Simulation summary

* O3TiTl2 (Cmcm): r²SCAN m*_e along the lightest axis 0.26 m0, electron effective mass in the heaviest direction 0.68 m0, conduction-band density of states effective mass 0.43 m0, energy of the next band above the CBM at the same k-point, relative to the CBM 1.27 eV, minimum interband spacing to the next-higher band over near-edge electron states 1.18 eV, hole effective mass in the lightest direction 0.88 m0
* HgO2Tl2 (P-3m1): GGA-PBEsol theoretical density 9.49 g cm⁻³